DFT results

Q: What does r²SCAN+rVV10 give for amorphous Te50Sb27Ga17Se6 (remark: a learned potential made the glass)?
A: The vibrational entropy at 300 K is 5.65 k_B per atom and the zero-point energy is 19.9 meV/atom.

Q: What does r2SCAN meta-GGA give for AgBa2Ge3Pt4 (P-4m2)?
A: The energy above hull is 71 meV/atom, the cohesive energy is 4.83 eV/atom, the states at Fermi level is 0.50 per eV per atom, the unenhanced Sommerfeld coefficient is 11.8 mJ/(mol K²), the density is 10.78 g/cm³ and the formation energy with spin-orbit coupling is -0.670 eV/atom.

Task: estimate the r²SCAN+rVV10 result for amorphous C15H8Si77 (mass density 2.190 g cm⁻³) (remark: a learned potential made the glass).
Answer: vibrational entropy at 300 K 2.06 k_B per atom and zero-point energy 80.4 meV/atom

Q: What does r2SCAN meta-GGA give for CaCoPdSi2 (I-4m2)?
A: The energy above hull is 46 meV/atom, the cohesive energy is 4.70 eV/atom, the states at Fermi level is 0.39 per eV per atom, the unenhanced Sommerfeld coefficient is 4.55 mJ/(mol K²) and the density is 5.34 g/cm³.

Q: What does r²SCAN+rVV10 give for BaKPS4 (Pnma)?
A: The isochoric heat capacity (50 K) is 59.5 J/(mol K), the isochoric heat capacity (100 K) is 102.2 J/(mol K), the isochoric heat capacity (200 K) is 139.3 J/(mol K), the isochoric heat capacity (298 K) is 154.7 J/(mol K), the isochoric heat capacity (600 K) is 168.7 J/(mol K) and the isochoric heat capacity (1000 K) is 172.2 J/(mol K).

Task: estimate the r2SCAN meta-GGA result for Al2Fe3Si4 (Cmcm).
Answer: vibrational entropy (50 K) 3.6 J/(mol K), vibrational entropy (100 K) 28.8 J/(mol K), vibrational entropy (200 K) 106.2 J/(mol K), vibrational entropy (298 K) 173.7 J/(mol K), vibrational entropy (600 K) 315.9 J/(mol K) and vibrational entropy (1000 K) 426.6 J/(mol K)

Task: estimate the r2SCAN meta-GGA result for Al5Mg5Sr2 (Pmmm).
Answer: energy above hull 52 meV/atom, cohesive energy 2.63 eV/atom, states at Fermi level 0.39 per eV per atom, unenhanced Sommerfeld coefficient 11.0 mJ/(mol K²) and density 2.55 g/cm³

Task: estimate the r2SCAN meta-GGA result for ZrCu7Ga5 (Imm2).
Answer: energy above hull 8 meV/atom, cohesive energy 3.86 eV/atom, states at Fermi level 0.27 per eV per atom, unenhanced Sommerfeld coefficient 8.2 mJ/(mol K²) and density 8.31 g/cm³

Q: What does r2SCAN meta-GGA give for La3Pt3Zn (Cmcm)?
A: The energy above hull is 61 meV/atom, the cohesive energy is 5.41 eV/atom, the states at Fermi level is 0.70 per eV per atom, the unenhanced Sommerfeld coefficient is 11.55 mJ/(mol K²), the density is 10.65 g/cm³ and the formation energy with spin-orbit coupling is -1.060 eV/atom.

Q: What does r2SCAN meta-GGA give for IrPt3Zn4 (P4/mmm)?
A: The energy above hull is 28 meV/atom, the cohesive energy is 4.26 eV/atom, the states at Fermi level is 0.30 per eV per atom, the unenhanced Sommerfeld coefficient is 5.68 mJ/(mol K²), the density is 15.36 g/cm³ and the formation energy with spin-orbit coupling is -0.479 eV/atom.

Task: estimate the r²SCAN+rVV10 result for Tl2U2HfTe6 (C2/m).
Answer: energy above hull 38 meV/atom, cohesive energy 4.33 eV/atom, states at Fermi level 0.04 per eV per atom, unenhanced Sommerfeld coefficient 1.2 mJ/(mol K²), density 7.66 g/cm³ and formation energy with spin-orbit coupling -0.796 eV/atom

Q: What does r2SCAN meta-GGA give for BaCaMo2O8 (I-4)?
A: The mean linear thermal expansion coefficient at 300 K is 14.24 10⁻⁶/K, the mean Grüneisen parameter at 300 K is 1.422, the heat capacity at constant pressure at 300 K is 233.6 J/(mol K) and the entropy at 298.15 K is 275.8 J/(mol K).

Q: What does r²SCAN+U+rVV10 give for Cl8Mn2Na3 (C2/m)?
A: The energy above hull is 56 meV/atom, the states at Fermi level is 0.53 per eV per atom, the unenhanced Sommerfeld coefficient is 16.2 mJ/(mol K²) and the density is 2.56 g/cm³.

Q: What does r2SCAN meta-GGA give for Al2AsBi3In2 (P-4m2)?
A: The lowest optical phonon at the zone centre (negative if imaginary) is 18.96 cm⁻¹, the mean linear thermal expansion coefficient at 300 K is 4.993 10⁻⁶/K, the mean Grüneisen parameter at 300 K is 0.583, the heat capacity at constant pressure at 300 K is 190.16 J/(mol K) and the entropy at 298.15 K is 333.20 J/(mol K).

Q: What does r2SCAN meta-GGA give for Co2ZrGe (Fm-3m)?
A: The energy above hull is 87 meV/atom, the cohesive energy is 5.18 eV/atom, the states at Fermi level is 0.18 per eV per atom, the unenhanced Sommerfeld coefficient is 1.72 mJ/(mol K²) and the density is 8.51 g/cm³.

Q: What does r²SCAN+rVV10 give for Au2BiSr2 (Immm)?
A: The energy above hull is 69 meV/atom, the cohesive energy is 3.62 eV/atom, the states at Fermi level is 0.38 per eV per atom, the unenhanced Sommerfeld coefficient is 4.45 mJ/(mol K²), the density is 9.22 g/cm³ and the formation energy with spin-orbit coupling is -0.796 eV/atom.